Computed values

| Crystal | Space group | Theory | Remark | Result |
|---|---|---|---|---|
| AuLaTe | F4̄3m, #216 | PBE | - | total magnetic moment 0.00 μB per formula unit |
| TaK₃Se₆ | P1, #1 | r2SCAN | - | net moment m per formula unit 0.00 μB |
| Ni₈PdPtFe₂ | Pm, #6 | LDA | another spin order may be lower | total spin moment 11.27 μB/formula unit |
| Ir₂LiK₃O₉ | P6₃/mmc, #194 | r2SCAN | - | magnetic moment per formula unit 0.00 μB |
| NaK₂Cs₃Sb₂ | Pmn2₁, #31 | PBE | - | magnetic moment per formula unit 0.00 μB |
| Th₂SrBaCs₄O₈ | C2/m, #12 | r2SCAN | - | magnetic moment 0.00 μB per formula unit |
| Pt₃Pd₆Fe | P2₁/m, #11 | r2SCAN | - | magnetic moment 6.2 μB per formula unit |
| CoMgDy₄ | F4̄3m, #216 | r2SCAN | 4f moments left out | net moment per formula unit 0.00 μB |
| Co3CuN | Pm-3m | LDA | - | net magnetic moment 3.70 μB per formula unit |
| Bi₂NiLa | P4/nmm, #129 | r2SCAN | - | total spin moment 0.00 μB per formula unit |
| GaY₂P₃ | Pmn2₁, #31 | r2SCAN+rVV10 | - | magnetic moment per formula unit 0.00 μB |
| TaMo3Fe8 | P3m1 | r2SCAN | - | net moment m per formula unit 20.87 μB |
| KAgV3O7 | Fmmm | PBE+U | another spin order may be lower | magnetic moment 3.0 μB per formula unit |
| Sr2YCoO5 | P21/c | r2SCAN+U | - | net moment m per formula unit 0.00 μB |
| delta-AlK₃F₆ | - | r2SCAN | - | total spin moment 0.00 μB/formula unit |
| AlTiAu₂ | P4/mmm, #123 | r2SCAN | - | total spin moment per formula unit 1.13 μB |
| AgSbN₂ | I4̄2d, #122 | r2SCAN | - | net moment per formula unit 0.00 μB |
| rhombohedral TiF₃ | - | PBE | - | total magnetic moment 1.0 μB/formula unit |
| Mg24Bi8N7 | Pm-3m | r2SCAN | - | net magnetic moment 0.00 μB per formula unit |
| NiPt₂Fe | P4/mmm, #123 | LDA | - | magnetic moment per formula unit 4.55 μB |
| MnCa₂SeO₆ | I4/m, #87 | PBEsol | not the ground state | net moment 3.0 μB/formula unit |
| LiAlOS | P4/nmm | r2SCAN | - | magnetic moment 0.00 μB/formula unit |
| ZrCu₃O₄ | C2/m, #12 | r2SCAN+U | - | magnetic moment 0.00 μB/formula unit |
| Co₂Y₃Si₃ | Cmcm, #63 | r2SCAN | - | total magnetic moment per formula unit 0.00 μB |